First-principles data

Calculations on ruthenium silicide (RuSi$_{2}$) (space group Fm$\bar{3}$m) with r²SCAN yield a unit cell volume of 179.0 Å³ and a number of formula units Z of 4.

With r²SCAN, we obtain for manganese iron silicide (MnFeSi) (space group P3m1) a unit cell volume of 63.96 Å³ and a number of atoms in the cell of 6.

With PET-OMAD-S (machine-learned potential), we obtain for Au$_{10}$SbAs (space group R32) a unit cell volume (hexagonal axes) of 634.5 Å³ and a number of atoms in the cell of 36.

Calculations on nickel silicide (NiSi) (space group Pmmn) with HSE06 yield a unit cell volume of 45.22 Å³ and a number of formula units Z of 2.

With HSE06, we obtain for the Li-Lu-Ni-Sn compound LiLuNiSn (space group F$\bar{4}$3m) a unit cell volume of 266.8 Å³ and a number of formula units Z of 4.

Calculations on cotunnite-type TiO$_{2}$ with GGA-PBEsol yield a unit cell volume of 99.89 Å³ and a number of formula units Z of 4.

Calculations on Pt$_{3}$Te$_{2}$Se$_{4}$ (space group C2/m) with optB86b-vdW yield a unit cell volume of 399.8 Å³ and a number of formula units Z of 2.

With HSE06, we obtain for potassium copper oxide (KCuO) (space group I4/mmm) a unit cell volume (24 atoms) of 481.9 Å³.

Calculations on magnesium tin nitride (MgSnN$_{2}$) (space group R3m) with PBE+D3(BJ) yield a unit cell volume (hexagonal axes) of 173.8 Å³ and a number of formula units Z of 3.

Calculations on cesium mercury iodide (Cs$_{2}$Hg$_{3}$I$_{8}$) (space group Cm) with revPBE+D3 (remark: it relaxed far from the starting structure) yield a unit cell volume (Z = 2) of 1157 Å³.

Calculations on silver mercury lead selenide (Ag$_{2}$HgPbSe$_{4}$) (space group Pmn2$_{1}$) with GGA-PBEsol yield a unit cell volume (Z = 2) of 449.9 Å³.

With GGA-PBE, we obtain for gold scandium selenide (AuScSe$_{2}$) (space group P3m1) (remark: doubtful: it relaxed to a cell whose proportions differ from the given one's by over 8%) a unit cell volume (4 atoms) of 112.4 Å³.

Calculations on the Ti-Ga compound Ti$_{2}$Ga$_{3}$ (space group Cmcm) with SevenNet-0 (machine-learned potential) yield a unit cell volume of 326.6 Å³ and a number of atoms in the cell of 20.

With PET-OMat-S (machine-learned potential), we obtain for CeB2C2 (space group P4/mbm) a unit cell volume (10 atoms) of 108.4 Å³.

Calculations on tungsten tantalum nitride (W$_{2}$TaN$_{3}$) (space group P$\bar{6}$m2) with rSCAN yield a unit cell volume (6 atoms) of 62.42 Å³.

Calculations on Cu$_{2}$CdGeSe$_{4}$ (space group I$\bar{4}$2m) with SevenNet-l3i5+D3(BJ) (machine-learned potential) yield a unit cell volume (16 atoms) of 366.2 Å³.